formula  space group  functional  result
Ni5Cr(PO4)6  R3, No. 146  r²SCAN+U shifted to the HSE06 gap  calculated absorption onset energy minus bandgap 0.01 eV; photon energy at which the direct absorption coefficient reaches 10 μm⁻¹ 0.72 eV; coefficient of direct absorption for 589 nm light 18 per μm; photovoltaic efficiency limit of a 0.5 μm film from direct optical transitions 20.2 %
SnS2 (tin disulfide)  R-3m, No. 166  r²SCAN+rVV10 shifted to the HSE06 gap  calculated absorption onset energy minus bandgap 0.50 eV; photon energy at which the direct absorption coefficient reaches 10 μm⁻¹ 3.80 eV; coefficient of direct absorption for 589 nm light 0.00 per μm; photovoltaic efficiency limit of a 0.5 μm film from direct optical transitions 6.0 %
BiCdBr  Cm, No. 8  r²SCAN shifted to the HSE06 gap + spin-orbit coupling  calculated absorption onset energy minus bandgap 0.25 eV; photon energy at which the direct absorption coefficient reaches 10 μm⁻¹ 1.26 eV; coefficient of direct absorption for 589 nm light 21 per μm; photovoltaic efficiency limit of a 0.5 μm film from direct optical transitions 12.5 %
Tl2BeGeTe4  I-42m, No. 121  r²SCAN shifted to the HSE06 gap + spin-orbit coupling  calculated absorption onset energy minus bandgap 0.38 eV; photon energy at which the direct absorption coefficient reaches 10 μm⁻¹ 1.52 eV; coefficient of direct absorption for 589 nm light 26 per μm; photovoltaic efficiency limit of a 0.5 μm film from direct optical transitions 15.9 %
Mg2TaPd3Sb3  Cc  r²SCAN shifted to the HSE06 gap  calculated absorption onset energy minus bandgap 0.34 eV; photon energy at which the direct absorption coefficient reaches 10 μm⁻¹ 1.06 eV; coefficient of direct absorption for 589 nm light 44 per μm; photovoltaic efficiency limit of a 0.5 μm film from direct optical transitions 15.6 %
Zn2Sn2SbAs3  C2, No. 5  r²SCAN+rVV10 shifted to the HSE06 gap  calculated absorption onset energy minus bandgap 0.13 eV; photon energy at which the direct absorption coefficient reaches 10 μm⁻¹ 1.81 eV; coefficient of direct absorption for 589 nm light 31 per μm; photovoltaic efficiency limit of a 0.5 μm film from direct optical transitions 14.5 %
AgMn5Cl12  C2/m, No. 12  r²SCAN+U+rVV10 shifted to the HSE06 gap  calculated absorption onset energy minus bandgap 0.03 eV; photon energy at which the direct absorption coefficient reaches 10 μm⁻¹ 1.04 eV; coefficient of direct absorption for 589 nm light 0.72 per μm; photovoltaic efficiency limit of a 0.5 μm film from direct optical transitions 22.9 %
Li3Y2BiSe6  C2/m, No. 12  r²SCAN shifted to the HSE06 gap + spin-orbit coupling  calculated absorption onset energy minus bandgap 0.16 eV; photon energy at which the direct absorption coefficient reaches 10 μm⁻¹ 2.65 eV; coefficient of direct absorption for 589 nm light 0.00 per μm; photovoltaic efficiency limit of a 0.5 μm film from direct optical transitions 9.9 %
FeNb2O6 (iron(II) niobate)  P4_2/mnm, No. 136  r²SCAN+U shifted to the HSE06 gap  calculated absorption onset energy minus bandgap 0.49 eV; photon energy at which the direct absorption coefficient reaches 10 μm⁻¹ 3.02 eV; coefficient of direct absorption for 589 nm light 0.34 per μm; photovoltaic efficiency limit of a 0.5 μm film from direct optical transitions 14.4 %
LiSc2Br6  C2/c, No. 15  r²SCAN+rVV10 shifted to the HSE06 gap  calculated absorption onset energy minus bandgap 0.20 eV; photon energy at which the direct absorption coefficient reaches 10 μm⁻¹ 1.89 eV; photovoltaic efficiency limit of a 0.5 μm film from direct optical transitions 22.3 %
Ca5Al2P6  Pbam, No. 55  r²SCAN shifted to the HSE06 gap  calculated absorption onset energy minus bandgap 0.10 eV; photon energy at which the direct absorption coefficient reaches 10 μm⁻¹ 2.69 eV; coefficient of direct absorption for 589 nm light 2.1 per μm; photovoltaic efficiency limit of a 0.5 μm film from direct optical transitions 25.8 %
AlTe (aluminum monotelluride)  C2/m, No. 12  r²SCAN+rVV10 shifted to the HSE06 gap  calculated absorption onset energy minus bandgap 0.36 eV; photon energy at which the direct absorption coefficient reaches 10 μm⁻¹ 3.08 eV; coefficient of direct absorption for 589 nm light 0.00 per μm; photovoltaic efficiency limit of a 0.5 μm film from direct optical transitions 10.6 %
NaBiSn2Br8  P2/m, No. 10  r²SCAN shifted to the HSE06 gap + spin-orbit coupling  calculated absorption onset energy minus bandgap 0.23 eV; photon energy at which the direct absorption coefficient reaches 10 μm⁻¹ 2.17 eV; coefficient of direct absorption for 589 nm light 6.9 per μm; photovoltaic efficiency limit of a 0.5 μm film from direct optical transitions 19.7 %
Ca4BiSbI2  P2/m  r²SCAN+rVV10 shifted to the HSE06 gap  calculated absorption onset energy minus bandgap 0.49 eV; photon energy at which the direct absorption coefficient reaches 10 μm⁻¹ 2.41 eV; coefficient of direct absorption for 589 nm light 1.1 per μm; photovoltaic efficiency limit of a 0.5 μm film from direct optical transitions 16.6 %
Na2CeBr6  R-3, No. 148  r²SCAN+rVV10 shifted to the HSE06 gap  calculated absorption onset energy minus bandgap 0.25 eV; photon energy at which the direct absorption coefficient reaches 10 μm⁻¹ 3.00 eV; coefficient of direct absorption for 589 nm light 0.00 per μm; photovoltaic efficiency limit of a 0.5 μm film from direct optical transitions 5.4 %
RbCuFe2Br8  C2/m, No. 12  r²SCAN+U+rVV10 shifted to the HSE06 gap  calculated absorption onset energy minus bandgap 0.04 eV; photon energy at which the direct absorption coefficient reaches 10 μm⁻¹ 1.96 eV; photovoltaic efficiency limit of a 0.5 μm film from direct optical transitions 25.4 %
RbCuTe  C2/m, No. 12  r²SCAN+rVV10 shifted to the HSE06 gap  calculated absorption onset energy minus bandgap 0.31 eV; photon energy at which the direct absorption coefficient reaches 10 μm⁻¹ 3.04 eV; coefficient of direct absorption for 589 nm light 1.5 per μm; photovoltaic efficiency limit of a 0.5 μm film from direct optical transitions 21.6 %
MgCdO2  Cm, No. 8  r²SCAN shifted to the HSE06 gap  calculated absorption onset energy minus bandgap 0.04 eV; photon energy at which the direct absorption coefficient reaches 10 μm⁻¹ 3.26 eV; coefficient of direct absorption for 589 nm light 0.00 per μm; photovoltaic efficiency limit of a 0.5 μm film from direct optical transitions 12.6 %
Li2PbTeO6  R3, No. 146  r²SCAN shifted to the HSE06 gap  calculated absorption onset energy minus bandgap 0.36 eV; photon energy at which the direct absorption coefficient reaches 10 μm⁻¹ 3.53 eV; coefficient of direct absorption for 589 nm light 0.00 per μm; photovoltaic efficiency limit of a 0.5 μm film from direct optical transitions 6.7 %
K2VBr2Cl4  I4/m, No. 87  r²SCAN+U+rVV10 shifted to the HSE06 gap  calculated absorption onset energy minus bandgap 0.36 eV; photon energy at which the direct absorption coefficient reaches 10 μm⁻¹ 2.78 eV; coefficient of direct absorption for 589 nm light 0.00 per μm; photovoltaic efficiency limit of a 0.5 μm film from direct optical transitions 11.6 %
BiHfZrO6  Cmm2, No. 35  r²SCAN shifted to the HSE06 gap  calculated absorption onset energy minus bandgap 0.36 eV; photon energy at which the direct absorption coefficient reaches 10 μm⁻¹ 3.41 eV; coefficient of direct absorption for 589 nm light 3.7 per μm; photovoltaic efficiency limit of a 0.5 μm film from direct optical transitions 18.6 %
C6H18HgMnN4Sb2Se5  P-1, No. 2  r²SCAN+rVV10 shifted to the HSE06 gap  calculated absorption onset energy minus bandgap 0.00 eV; photon energy at which the direct absorption coefficient reaches 10 μm⁻¹ 2.62 eV; coefficient of direct absorption for 589 nm light 0.00 per μm; photovoltaic efficiency limit of a 0.5 μm film from direct optical transitions 19.6 %
LaTaN3  P1  r²SCAN shifted to the HSE06 gap  calculated absorption onset energy minus bandgap 0.18 eV; photon energy at which the direct absorption coefficient reaches 10 μm⁻¹ 3.02 eV; coefficient of direct absorption for 589 nm light 0.00 per μm; photovoltaic efficiency limit of a 0.5 μm film from direct optical transitions 10.2 %
Tl2PuTa3O12  R-3m  r²SCAN shifted to the HSE06 gap  calculated absorption onset energy minus bandgap 0.38 eV; photon energy at which the direct absorption coefficient reaches 10 μm⁻¹ 3.17 eV; coefficient of direct absorption for 589 nm light 0.00 per μm; photovoltaic efficiency limit of a 0.5 μm film from direct optical transitions 6.4 %